Simulation summary

Q: What does PET-MAD-S 1.6 (machine-learned potential) give for Hg7S2Te5 (space group R3m)?
A: The cell volume (hexagonal axes, 42 atoms) is 1377 Å³.

Q: What does vdW-DF2 give for LiScF4 (lithium scandium tetrafluoride) (space group #166)?
A: The unit cell volume (hexagonal axes, 18 atoms) is 211.2 Å³ and the volume per atom is 11.73 Å³.